LaCrGe3 (P6_3/mmc) | r²SCAN | elastic compliance sum S11 + S12 at 0 K 4.55 1/TPa | elastic compliance S13 at 0 K -1.02 1/TPa | elastic compliance S33 at 0 K 8.67 1/TPa
AgCuHgGeS4 (I-4) | HSE06+SOC | Seebeck coefficient α at 600 K without doping -584 μV/K | Seebeck coefficient α at 900 K without doping -375 μV/K
Bi4Se3 (0001) [R-3m]/CaMg2N2 (0001) [P-3m1] | r2SCAN+rVV10 | minimum distance across the interface d_min 2.74 angstrom | interfacial dipole 1.52 eV
La2Ir4CuSi3 (P-4m2) | r²SCAN | G 58.5 GPa | Young's modulus (Y) 158 GPa | Poisson ratio 0.35 | calculated density 11.3 g/cm^3 | bulk modulus of elasticity 173 GPa | universal elastic anisotropy (AU) 0.14
NaNi6Ge4 (P-6m2) | r²SCAN | incompressibility 146 GPa
RbLiCdF6 (P312) | vdW-DF-C09 (remark: without LO-TO splitting) | maximum zone-center phonon frequency (no LO-TO splitting) 432 cm-1
C9H11ClN2O (P-1), at 2 GPa | HISS (remark: doubtful) | reciprocal of the direction-averaged inverse hole effective mass 1.488 m_0
CsMo3O9 (C2/m) | r2SCAN+U | calculated electronic band gap 0.89 eV
Ba2BiFeO5 (Cmc21) | r2SCAN+U | electron band mass 19.00 m_0
211 MAX phase Nb2AlC | GGA-PBEsol | electronic DOS in a window of about ±0.2 eV centered on the Fermi energy 0.396 states/eV per atom
CaLa2SnN (P4/mmm) | r2SCAN+rVV10 | average partial charge on calcium by Bader partitioning 1.33 e | average partial charge on lanthanum by Bader partitioning 1.36 e | average partial charge on tin by Bader partitioning -2.14 e | average partial charge on nitrogen by Bader partitioning -1.90 e
NiAuPd3Ga (P-6m2) | r²SCAN | E_f -0.17 eV atom⁻¹
YLu2NbO7 (Cmcm), on the lattice of LaLu2NbO7 | r²SCAN | reciprocal of the direction-averaged inverse hole effective mass 1.912 m_0
BiInSe3 (Cmc2_1) | r2SCAN+rVV10 | energy of exfoliation 16.2 meV/Å² | energy cost per atom of exfoliating a layer 45 meV/atom | exfoliation energy relative to a lower-energy bulk stacking 17.5 meV/Å²
WSi2 on Si(111), with segregated S | r²SCAN | specific interfacial energy 1.44 J m-2
RbCaSbI6 (P312), (0001) biaxial strain, ε = -0.75% | SG4 | calculated minimum direct band gap 2.741 eV
BaAlF5 (P2_12_12_1), holes | r2SCAN+SOC (remark: The holes are so heavy that they may hop rather than move in bands, which the calculation assumes) | Seebeck coefficient at 900 K and a carrier concentration of 1e+18 cm⁻³ 898 μV/K | Seebeck coefficient at 900 K and a carrier concentration of 1e+19 cm⁻³ 700 μV/K | Seebeck coefficient at 900 K and a carrier concentration of 1e+20 cm⁻³ 502 μV/K | Seebeck coefficient at 900 K and a carrier concentration of 1e+21 cm⁻³ 304 μV/K
Ti2AlC MAX phase (P6_3/mmc), dilute In solute | r²SCAN (remark: it replaces Al) | E_sol at the solubility limit 0.07 eV | solute-induced volume change 2.7 Å³ per solute atom
Cs2PbMnCl6 (Fm-3m) | r2SCAN+U+rVV10 | energy offset ΔE to the next same-spin valence band 0.36 eV
VRu4Si3 (P4/mmm) | r²SCAN | resistivity–mean free path product along the worst axis 314 ×10⁻¹⁶ Ω m²
Li2Ca2AsP (P-4m2) | r²SCAN | static εr 9.9
rocksalt GeSe (Fm-3m) | r²SCAN | DOS(EF) 0.003 per eV per atom
TlMnF6 (R-3) | r2SCAN+rVV10 | atomic volume 13.5 A^3/atom
C15 LaMg2 | r²SCAN | highest phonon energy ħω_max 37 meV